compound; space group; case; theory; remark; result; expt.
Eu2GaO3F; P4/nmm; -; HSE06 hybrid DFT; -; calculated band gap 1.42 eV; -
MnCo; P3m1; -; DFT-LDA; -; net moment 0.53 μB/atom; -
TaCu7LaBa16Te7O48; P4/mmm; -; r2SCAN+U; -; net moment 0.00 μB/atom; -
SrAcFe3O7; P21; -; r2SCAN meta-GGA; -; energy of formation -2.40 eV/atom; -
PtHfS4; P-3m1; biaxially strained by +1% in the (0001) plane; HSE06+D3; -; calculated band gap 1.51 eV; -
AlMo2Ti3; P4/mmm; -; EAM (force field); doubtful: it relaxed to a cell whose proportions differ from the given one's by over 8%; lowest optical phonon at the zone centre (negative if imaginary) 107.8 cm⁻¹; -
La2MnAlSe6; Fm-3m; -; r2SCAN meta-GGA; -; calculated band gap 0.00 eV; -
CaSrGe; Pnma; -; HSE06+SOC; -; "undoped carriers of each sign (600 K) 1.1e+16 per cm³; undoped carriers of each sign (900 K) 4.2e+17 per cm³"; -
PdRuP; F-43m; -; SevenNet-l3i5 (machine-learned potential); -; lowest optical phonon at the zone centre (negative if imaginary) 187.9 cm⁻¹; -
Rb2GeTeSe2; C2/m; -; r2SCAN+rVV10; -; "energy above hull 5 meV/atom; cohesive energy 3.21 eV/atom; density 4.11 g/cm³; formation energy with spin-orbit coupling -0.935 eV/atom"; -
NiPtCoFe; Pmmm; -; MACE-MPA-0 (machine-learned potential); -; volume 12.6 Å³/atom; -
Ca3AlN3; P21/c; (010) surface, ending in 2 Ca over Ca, from the bulk band edges; HSE06 hybrid DFT; -; surface ionization energy 3.48 eV; -
CdGaAlSiAs4; Pc; -; r2SCANh; -; net moment 0.00 μB/atom; -
W4HgS8; R-3m; -; r2SCAN meta-GGA; -; "density 7.71 g/cm³; energy above competing phases 8 meV/atom; cohesive energy 5.13 eV/atom"; -
GaCuTeS; I212121; -; r2SCAN+rVV10; -; "density 5.42 g/cm³; energy above competing phases 65 meV/atom; cohesive energy 3.62 eV/atom"; -
UTm6O12; R-3; V_O, 18f site at (0.03, 0.22, 0.4), most favorable growth conditions for the defect; r2SCAN with HSE06 band edges; further charges may be stable; "formation energy with Fermi level at valence band top (charge +2) -3.94 eV; formation energy with Fermi level at valence band top (charge +1) -1.69 eV"; -
AlAsO4(0001) on a ZrSe2(0001) substrate; -; -; r2SCAN+rVV10; -; "work of separation 0.299 J/m²; shortest distance across 2.57 Å; interface dipole 0.668 eV"; -
BiInS; C2/m; holes; r2SCAN+SOC; The undoped crystal's own electrons and holes change the coefficient by 10 μV/K or more up to 10¹⁹ per cm³ at 600 K and up to 10¹⁹ at 900 K, and the second set's often at heavier doping and lower temperature too. Those values hang on the gap, and on giving electrons and holes the same relaxation time. r2SCAN usually makes a gap too narrow. HSE06 gives these bands a gap of 0.41 eV; "Seebeck coefficient at 300 K (doping 1e+18 per cm³) 462 μV/K; Seebeck coefficient at 300 K (doping 1e+19 per cm³) 272 μV/K; Seebeck coefficient at 300 K (doping 1e+20 per cm³) 114 μV/K; Seebeck coefficient at 300 K (doping 1e+21 per cm³) 19 μV/K"; -
C7H6N4S3; P21; -; r2SCAN+rVV10; -; "electrons per atom (filled shells, C 2p) 2.6; band centre from the valence band top (filled shells, C 2p) -6.34 eV; electrons per atom (filled shells, H 1s) 0.6; band centre from the valence band top (filled shells, H 1s) -6.00 eV; electrons per atom (filled shells, N 2p) 3.3; band centre from the valence band top (filled shells, N 2p) -5.29 eV"; -
LaSeF(10-10) with an Ag(100) overlayer; -; -; r2SCAN+rVV10 with HSE06 band edges; this method failed a lab check: a barrier's change between two metals on one substrate; "electron barrier 0.855 eV; hole barrier 1.59 eV"; -
FeTbCl; R-3m; -; r2SCAN meta-GGA; "4f moments left out; the magnetic order is undecided"; net moment 0.39 μB/atom; -
wulfenite (MoPbO4); -; -; PBE0; -; "elastic constant C33 94.0 GPa; elastic constant C44 25.1 GPa; elastic constant C66 34.2 GPa"; C33 91.7 GPa (single crystal), C44 26.4 GPa (wulfenite, single crystal, 298 K), C66 33.7 GPa (single crystal)
Pt4ScSr2Ge3; P-4m2; -; r2SCAN meta-GGA; -; "interband ε2 (0.5 eV) 68; interband ε2 (0.75 eV) 46; interband ε2 (1 eV) 30; interband ε2 (1.25 eV) 23; interband ε2 (1.5 eV) 17; interband ε2 (2 eV) 9.4"; -
GaMg2CuS4; I-42m; Mg_Ga; r2SCAN with HSE06 band edges; further charges may be stable; "transition level above valence band (0/-1) 0.68 eV; transition level below conduction band (0/-1) 2.27 eV"; -
C2H8FN4O4P; Cc; -; HSE06 hybrid DFT; -; calculated band gap 6.63 eV; -
Mn4Zn3YO12; Im-3; -; r2SCAN+U; -; highest NQR line (O) 1.30 MHz; -
FePt5; Cmmm; (131) surface, ending in FePt5 over FePt5; r2SCAN meta-GGA; -; tensile surface stress averaged over directions 4.1 N/m; -
Sn12Au4Ba; Im-3; -; r2SCAN meta-GGA; -; "electrons per atom (filled shells, Ba 5p) 6.0; band centre from the Fermi level (filled shells, Ba 5p) -14.05 eV; electrons per atom (filled shells, Au 5d) 9.5; band centre from the Fermi level (filled shells, Au 5d) -5.32 eV; electrons per atom (filled shells, Sn 5s) 1.6; band centre from the Fermi level (filled shells, Sn 5s) -7.07 eV"; -
Bi2CoO7S; Pbcm; -; r2SCAN+U+rVV10; -; calculated band gap 3.20 eV; -
ZnMoNbHf; P4mm; -; r2SCAN meta-GGA; -; "interband ε2 (0.5 eV) 53; interband ε2 (0.75 eV) 40; interband ε2 (1 eV) 34; interband ε2 (1.25 eV) 29; interband ε2 (1.5 eV) 29; interband ε2 (2 eV) 24"; -
K3Ca12Bi4Se3Br9; R32; Na on Ca's site; the study of a defect (r2SCAN, against HSE06's band edges, with one trapped carrier's self-interaction removed); -; defect's formation energy in mid-gap, under the growth that favours it 0.08 eV; -
MnYBa2Te5; Cmc21; -; r2SCAN+rVV10; -; energy of formation -1.52 eV/atom; -